## LuGaO3 (space group P63cm), temperature: 300, mass of: Lu, mass: 69.7
Boltzmann equation in r²SCAN, with Lu's mass set to 69.7 results
relative coherence contribution to the lattice thermal conductivity at 300 K (BTE, r2SCAN, one element's mass changed): 5.04 %
r2SCAN BTE 4ph share of heat-carrying phonon scattering at T = 300 K with mass substitution on one element: 2.8 %
phonon mean free path at 50% cumulative lattice thermal conductivity at 300 K (BTE, r2SCAN, one element's mass changed): 122.4 nm
κph,a (300 K, r2SCAN BTE, modified mass for one atomic species): 14.04 W m-1 K-1
b-axis lattice thermal conductivity at 300 K (BTE, r2SCAN) with the atomic mass of one element changed: 14.04 W m-1 K-1
κL along c at 300 K (r2SCAN BTE, mass of one atomic species changed): 19.16 W m-1 K-1

## Li2MgS4Sn (space group I-4), temperature: 300, mass of: Li, mass: 112.4
Boltzmann equation in r²SCAN, with Li's mass set to 112.4 results
relative coherence contribution to the lattice thermal conductivity at 300 K (BTE, r2SCAN, one element's mass changed): 2.16 %
r2SCAN BTE 4ph share of heat-carrying phonon scattering at T = 300 K with mass substitution on one element: 10.6 %
phonon mean free path at 50% cumulative lattice thermal conductivity at 300 K (BTE, r2SCAN, one element's mass changed): 107.5 nm
κph,a (300 K, r2SCAN BTE, modified mass for one atomic species): 4.01 W m-1 K-1
b-axis lattice thermal conductivity at 300 K (BTE, r2SCAN) with the atomic mass of one element changed: 4.01 W m-1 K-1
κL along c at 300 K (r2SCAN BTE, mass of one atomic species changed): 4.66 W m-1 K-1